We ran PBEsol+DMFT on NbIr3Al2 [P4/mmm] and found that its Sommerfeld coefficient γ is 4.314 mJ/(mol K²). We ran PBEsol+DMFT on tetragonal Sc2Rh4GaAl [P4/mmm] and found that its Sommerfeld coefficient γ is 2.592 mJ/(mol K²). When trigonal LaZrCo2Si2 [P-3m1] is calculated with PBEsol+DMFT, the Sommerfeld coefficient γ is 15.834 mJ/(mol K²). When Ca2NiZn2 [Immm] is calculated with PBEsol+DMFT, the Sommerfeld coefficient γ is 8.090 mJ/(mol K²). We ran PBEsol+DMFT on hexagonal Hf5MoN6 [P-62m] and found that its Sommerfeld coefficient γ is 10.63 mJ/(mol K²). When FeCo4 [I4/m] is calculated with PBEsol+DMFT, the Sommerfeld coefficient γ is 63.50 mJ/(mol K²). We ran PBEsol+DMFT on hexagonal Fe3InSn2 [P6/mmm] and found that its Sommerfeld coefficient γ is 200.22 mJ/(mol K²). When tetragonal Ta2VFe [P4/mmm] is calculated with PBEsol+DMFT, the Sommerfeld coefficient γ is 8.096 mJ/(mol K²).